{"formula": "orthorhombic Ni₂Sc₄C₅", "sg": "Pmm2", "xc": "DFT-r2SCAN", "interband imaginary permittivity ε″ at 3 eV": 9.7, "interband imaginary permittivity ε″ at 5 eV": 7.5}